Task: estimate the DFT-r2SCAN result for CaTl2GeSe4 (No. 121).
Answer: cell volume V 457.4 Å³ and number of formula units Z 2

Q: What does r2SCAN+rVV10 give for As2O2Cl6 (C2/m)?
A: The volume of the conventional unit cell (20 atoms) is 492.2 Å³.

Task: estimate the DFT-r2SCAN result for CaIn2Bi2 (P63/mmc).
Answer: unit cell volume 343.6 Å³ and number of formula units Z 2

Q: What does GFN1-xTB (tight binding) give for Pt8Bi (C2/m)?
A: The unit cell volume is 322.5 Å³ and the number of atoms in the cell is 18.

Q: What does PET-OMat-S (machine-learned potential) give for VFe2Pt3 (P4/mmm)?
A: The volume of the unit cell (6 atoms) is 84.44 Å³.

Task: estimate the r2SCAN-L result for Mo2SiGe3 (No. 38).
Answer: unit cell volume 177.9 Å³, number of formula units Z 2 and volume per atom 14.83 Å³

Task: estimate the r2SCAN+D4 result for Sb2Po3 (C2/m).
Answer: volume of the unit cell (20 atoms) 706.6 Å³

Q: What does r2SCAN+U give for KMn(HSO4)(SO4)·2H2O (No. 1)?
A: The unit cell volume is 214.9 Å³ and the number of formula units Z is 1.

Q: What does DFT-PBEsol give for ordered Cd0.2Zn0.8Se0.4Te0.6 (No. 8)?
A: The unit cell volume is 534.6 Å³ and the number of atoms in the cell is 20.

Task: estimate the r2SCAN+U result for CoMnV4O12 (No. 1).
Answer: conventional cell volume 246.6 Å³, number of formula units Z 1 and volume per atom 13.70 Å³

Q: What does DFT-r2SCAN give for ilmenite-type MgGeO3?
A: The volume of the unit cell (hexagonal axes, 30 atoms) is 290.9 Å³ and the volume per atom is 9.696 Å³.

Task: estimate the PET-OMat-S (machine-learned potential) result for CoNiZrSi2 (No. 22).
Answer: volume of the conventional unit cell 819.0 Å³ and number of formula units Z 12

Task: estimate the DFT-HSE06 result for BeHgCdO3 (No. 44).
Answer: cell volume V 151.1 Å³ and number of atoms in the cell 12

Q: What does bond-order (force field) give for ZnCdTe2 (P-4m2)?
A: The unit cell volume is 122.4 Å³, the number of atoms in the cell is 4 and the volume per atom is 30.61 Å³.

Q: What does PBEsol+D3(BJ)-ATM give for CdBe3S3Se (No. 25)?
A: The volume of the unit cell (Z = 1) is 133.5 Å³.

Q: What does rVV10 give for C10H10O2S2 (No. 15)?
A: The volume of the conventional unit cell is 979.4 Å³ and the number of formula units Z is 4.

Q: What does SevenNet-0 (machine-learned potential) give for EuPbTe2 (R-3m)?
A: The unit cell volume (hexagonal axes) is 427.9 Å³ and the number of atoms in the cell is 12.

Q: What does LAK give for BaMnO3 (P63mc)?
A: The unit cell volume is 140.4 Å³ and the number of atoms in the cell is 10.

Q: What does DFT-r2SCAN give for Rh14IrZn (No. 38)?
A: The volume of the unit cell is 439.7 Å³ and the number of atoms in the cell is 32.

Q: What does DFT-HSE06 give for Cd3ZnSSe3 (No. 38)?
A: The cell volume is 425.4 Å³ and the number of formula units Z is 2.

Task: estimate the DFT-r2SCAN result for Ge7Si (No. 115).
Answer: volume of the unit cell 179.5 Å³ and number of formula units Z 1

Q: What does DFT (LDA) give for chalcopyrite ZnGeAs2?
A: The unit cell volume (16 atoms) is 358.3 Å³.

Q: What does DFT-r2SCAN give for LaP3O9 (C2/c)?
A: The unit cell volume (Z = 8) is 1457 Å³.

Task: estimate the DFT-r2SCAN result for V4O3(PO4)2 (No. 2).
Answer: unit cell volume 177.8 Å³, number of atoms in the cell 17 and volume per atom 10.46 Å³